Simulation summary

compound  symmetry  functional  result  experiment
Ga$_{6}$NiLa$_{2}$  No. 225  r²SCAN  modulus of rigidity (G) 42.2 GPa; modulus of elasticity in tension 108 GPa; Poisson ratio 0.28; calculated density 7.09 g/cm^3; incompressibility K 81.7 GPa; Ranganathan–Ostoja-Starzewski anisotropy index 0.26  -
ErAl2Ge2  P-3m1  r²SCAN  modulus of rigidity (G) 40.5 GPa; modulus of elasticity in tension 104 GPa; Poisson ratio 0.28; calculated density 5.99 g/cm^3; incompressibility K 79.9 GPa; Ranganathan–Ostoja-Starzewski anisotropy index 1.1  density = 6.032 g/cm³ (Al2CaSi2 type, X-ray density, powder XRD Rietveld)
Ga$_{2}$Cu$_{4}$Ca$_{3}$  No. 12  r²SCAN  modulus of rigidity (G) 28.7 GPa; modulus of elasticity in tension 74.3 GPa; Poisson ratio 0.30; calculated density 4.80 g/cm^3; incompressibility K 59.4 GPa; Ranganathan–Ostoja-Starzewski anisotropy index 1.8  -
IrMg$_{2}$Sr  No. 63  r²SCAN  modulus of rigidity (G) 27.8 GPa; modulus of elasticity in tension 69.7 GPa; Poisson ratio 0.25; calculated density 5.64 g/cm^3; incompressibility K 45.6 GPa; Ranganathan–Ostoja-Starzewski anisotropy index 0.42  -
Ga$_{3}$Fe$_{2}$  No. 164  r²SCAN  modulus of rigidity (G) 61 GPa; modulus of elasticity in tension 153 GPa  -
NiMnSb$_{4}$  No. 10  r²SCAN  modulus of rigidity (G) 35.4 GPa; modulus of elasticity in tension 90.1 GPa; Poisson ratio 0.27; calculated density 7.34 g/cm^3; incompressibility K 63.8 GPa; Ranganathan–Ostoja-Starzewski anisotropy index 2.3  -
Pd$_{2}$Ni$_{3}$Fe$_{2}$  No. 12  r²SCAN  modulus of rigidity (G) 63.0 GPa; modulus of elasticity in tension 170 GPa; Poisson ratio 0.35; calculated density 9.60 g/cm^3; incompressibility K 188 GPa; Ranganathan–Ostoja-Starzewski anisotropy index 1.9  -
Sr3SbBO3  P63/mmc  r²SCAN  modulus of rigidity (G) 39 GPa; modulus of elasticity in tension 95 GPa  -